{"compound": "Ti4Ru5Zn intermetallic", "space_group": "P4/mmm", "method": "DFT-r2SCAN", "unscreened Drude plasma energy [eV]": 4.65, "minimum unscreened plasma energy over polarizations [eV]": 4.40, "lowest bulk plasmon energy [eV]": 11.49, "percentage of solar radiation absorbed by an opaque slab [%]": 44, "visible transmittance T_vis at a film thickness of 10 nm [%]": 11, "energy width ΔE of the hyperbolic window [eV]": 0.00}
{"compound": "P2/c ZnWO4(010) on P63/mmc InSe(0001)", "method": "r²SCAN+rVV10 with HSE06 band edges", "VBO (film − the substrate) [eV]": -2.66, "CBO (film − the substrate) [eV]": 0.564}
{"compound": "InBr2Cl", "space_group": "Cm", "method": "r²SCAN+rVV10 shifted to the HSE06 gap", "n at 589 nm along the indicatrix axis 3° from the crystallographic c axis": 1.98, "refractive index nearly perpendicular to (100) at a wavelength of 589 nm": 2.00, "refractive index along the b axis at 589 nm": 2.02}
{"compound": "AgCuAl2Se4 (silver copper aluminum selenide)", "space_group": "I-42m", "system": "Co-for-Cu substitution", "method": "r²SCAN with HSE06 band edges", "remark": "further charges may be stable", "0–0 transition energy for hole capture starting from charge state 0 [eV]": 0.96, "lattice relaxation energy for hole capture by the 0 charge state [eV]": 0.18, "avg. phonon energy (h⁺ capture at q = 0) [meV]": 31, "lower-bound estimate of the Huang–Rhys parameter S for hole trapping in charge state 0": 5.7, "classical activation barrier to radiationless hole capture at a centre of charge 0 [eV]": 0.87, "Eem (radiative h⁺ capture, initial charge 0) [eV]": 0.78}
{"compound": "ZnInAlO4 (zinc indium aluminum oxide)", "space_group": "Cmcm", "method": "DFT-r2SCAN", "1D u_rms(Zn) at 298 K [Å]": 0.085, "1D u_rms(In) at 298 K [Å]": 0.064, "1D u_rms(Al) at 298 K [Å]": 0.065, "1D u_rms(O) at 298 K [Å]": 0.077}
{"compound": "BaYAu2Ge2 (barium yttrium gold germanide)", "space_group": "P-3m1", "method": "DFT-r2SCAN", "bulk modulus K [GPa]": 70}
{"compound": "Cs2ZrI4Br2", "space_group": "C2/m", "method": "r²SCAN+rVV10 shifted to the HSE06 gap", "RI at 589 nm (vibration direction 40° from a)": 2.14, "n at 589 nm along the indicatrix axis 35° from the crystallographic c axis": 2.24, "refractive index along the b axis at 589 nm": 2.27}
{"compound": "Fm-3m Pt(111) deposited on P6422 TaSi2(0001)", "method": "r²SCAN+rVV10", "work of separation [J m-2]": 5.31, "minimum atom–atom distance between film and substrate [Å]": 2.33, "work function of the film minus that of the substrate [eV]": 1.62}
{"compound": "WFePd14 intermetallic", "space_group": "P4/mmm", "method": "DFT-r2SCAN", "product of resistivity and electron mean free path along the least favourable axis [×10⁻¹⁶ Ω m²]": 13.4, "spin polarization of the current [%]": 1}
{"compound": "K2CuP2O7", "space_group": "P-421m", "method": "DFT-HSE06", "computed direct gap Eg^dir [eV]": 3.95}
{"compound": "Ce2Sn5 intermetallic", "space_group": "Cmmm", "method": "DFT-r2SCAN", "density of states at the Fermi level [per eV per atom]": 0.59}
{"compound": "Y3Ag3TeS8", "space_group": "R-3m", "method": "r²SCAN+SOC", "intrinsic thermopower at 900 K [μV K⁻¹]": -130}
{"compound": "Mo2Cr intermetallic", "space_group": "Cmcm", "method": "DFT-r2SCAN", "slope of ln(magnetic moment) vs. ln(volume)": 6.94, "hydrostatic bulk modulus [GPa]": 210}
{"compound": "P63/m Si3N4(0001) deposited on P-3m1 SrMg2As2(0001)", "method": "r²SCAN+rVV10", "work of separation [J m-2]": 2.49, "minimum atom–atom distance between film and substrate [Å]": 2.11, "dipole-induced potential shift at the interface [eV]": 2.10}
{"compound": "Fr2NbSeBr5 (100)", "space_group": "I4mm", "system": "7.6 Å thick film", "method": "DFT-HSE06", "computed electronic band gap [eV]": 2.62}
{"compound": "Sc4Ti2MgZnN2", "space_group": "I4/mmm", "method": "DFT-HSE06", "density of electronic states g(E) within roughly 0.2 eV on either side of the Fermi level [states/eV per atom]": 0.368}
{"compound": "SrH2 (strontium hydride)", "space_group": "P63/mmc", "system": "free carriers (electrons)", "method": "r²SCAN+SOC", "Seebeck coefficient at 600 K and a carrier concentration of 1e+18 cm⁻³ [μV K⁻¹]": -600, "Seebeck coefficient at 600 K and a carrier concentration of 1e+19 cm⁻³ [μV K⁻¹]": -402, "Seebeck coefficient at 600 K and a carrier concentration of 1e+20 cm⁻³ [μV K⁻¹]": -212, "Seebeck coefficient at 600 K and a carrier concentration of 1e+21 cm⁻³ [μV K⁻¹]": -69}
{"compound": "Ca2MgNSb", "space_group": "P4/mmm", "method": "DFT (LDA)", "min. optical phonon freq. at Γ (imag. as negative) [cm^-1]": 90.19}
{"compound": "VMo2 intermetallic", "space_group": "P-3m1", "system": "(10-10) facet", "method": "DFT-r2SCAN", "γ_surf [J m-2]": 3.24}
{"compound": "Pu4Cl5F4", "space_group": "I4/m", "method": "DFT-r2SCAN", "net magnetic moment μ [μ_B/atom]": 1.77}
{"compound": "MgAu2F12 (magnesium gold fluoride)", "space_group": "P-4m2", "method": "DFT (LDA)", "V/N [Å^3/atom]": 13.9}
{"compound": "KMnVTe3 (potassium manganese vanadium telluride)", "space_group": "P21/m", "method": "r²SCAN+rVV10", "computed electronic band gap [eV]": 0.24}
{"compound": "Mg5NiAu4 intermetallic", "space_group": "P4/mmm", "method": "DFT-r2SCAN", "unscreened Drude plasma energy [eV]": 7.36, "minimum unscreened plasma energy over polarizations [eV]": 6.44, "−Re(ε)/Im(ε) at a wavelength of 633 nm": 1.4, "percentage of solar radiation absorbed by an opaque slab [%]": 18, "visible transmittance T_vis at a film thickness of 10 nm [%]": 22, "energy width ΔE of the hyperbolic window [eV]": 0.00}
{"compound": "Y2HfN2 (yttrium hafnium nitride)", "space_group": "C2/m", "method": "HSE06+D3(BJ)", "density of electronic states g(E) within roughly 0.4 eV on either side of the Fermi level [states/eV per atom]": 0.434}
{"compound": "Y2GeNbN5", "space_group": "Cmc21", "system": "free carriers (electrons)", "method": "r²SCAN+SOC", "remark": "The undoped crystal's own electrons and holes change the coefficient by 10 μV/K or more up to 10¹⁸ per cm³ at 600 K and up to 10¹⁹ at 900 K, and the second set's often at heavier doping and lower temperature too. Those values hang on the gap, and on giving electrons and holes the same relaxation time. r2SCAN usually makes a gap too narrow. HSE06 gives these bands a gap of 1.09 eV", "Seebeck coefficient at 300 K and a carrier concentration of 1e+18 cm⁻³ [μV K⁻¹]": -427, "Seebeck coefficient at 300 K and a carrier concentration of 1e+19 cm⁻³ [μV K⁻¹]": -235, "Seebeck coefficient at 300 K and a carrier concentration of 1e+20 cm⁻³ [μV K⁻¹]": -85, "Seebeck coefficient at 300 K and a carrier concentration of 1e+21 cm⁻³ [μV K⁻¹]": -19}
{"compound": "CoGaAlS4", "space_group": "P4122", "method": "DFT-r2SCAN", "dE_g/dP [meV/GPa]": -29.9, "computed hydrostatic deformation potential of the gap (dE_g/dlnV) [eV]": 2.83, "computed change in the smallest direct energy gap per unit volumetric strain [eV]": 2.87, "slope of ln(magnetic moment) vs. ln(volume)": 0.19, "hydrostatic bulk modulus [GPa]": 94.6}
{"compound": "CaYCuGa intermetallic", "space_group": "F-43m", "method": "DFT-r2SCAN", "V/N [Å^3/atom]": 22.3}
{"compound": "zinc-blende SiGe", "space_group": "F-43m", "system": "complex formed by a vacancy on the Ge sublattice and a Sn-for-Ge substitution, ordered arrangement of the alloy atoms", "method": "DFT-HSE06", "remark": "Sn_Ge–v_Ge(0) can rearrange into a lower defect", "M_tot (q = 0) [μ_B]": 0}
{"compound": "BaMgAl2Sn intermetallic", "space_group": "Imm2", "system": "119Sn Mössbauer spectrum", "method": "DFT-r2SCAN", "δIS (Sn, rel. to CaSnO3 or SnO2) [mm/s]": 1.87, "Sn quadrupole splitting [mm/s]": 1.26, "EFG Vzz (Sn) [×10²¹ V/m²]": -15.1, "Sn quadrupolar asymmetry parameter ηQ": 0.16}
{"compound": "MgIrP (magnesium iridium phosphide)", "space_group": "P21/c", "method": "DFT-r2SCAN", "interband part of Im ε(ω) at a photon energy of 0.5 eV": 36, "interband part of Im ε(ω) at a photon energy of 0.75 eV": 25, "interband part of Im ε(ω) at a photon energy of 1 eV": 23, "interband part of Im ε(ω) at a photon energy of 1.25 eV": 17, "interband part of Im ε(ω) at a photon energy of 1.5 eV": 14, "interband part of Im ε(ω) at a photon energy of 2 eV": 17}
{"compound": "Pd6PtAu2 intermetallic", "space_group": "C2/m", "method": "DFT-r2SCAN", "elastic stiffness constant C44 [GPa]": 72.9, "elastic stiffness constant C55 [GPa]": 45.2, "elastic stiffness constant C66 [GPa]": 70.4, "elastic stiffness constant C15 [GPa]": 20.1, "elastic stiffness constant C25 [GPa]": 0.2, "elastic stiffness constant C35 [GPa]": -18.4}
{"compound": "trigonal K3Na(SeO4)2", "system": "free carriers (electrons)", "method": "r²SCAN+SOC", "Seebeck coefficient at 300 K and a carrier concentration of 1e+18 cm⁻³ [μV K⁻¹]": -420, "Seebeck coefficient at 300 K and a carrier concentration of 1e+19 cm⁻³ [μV K⁻¹]": -228, "Seebeck coefficient at 300 K and a carrier concentration of 1e+20 cm⁻³ [μV K⁻¹]": -77}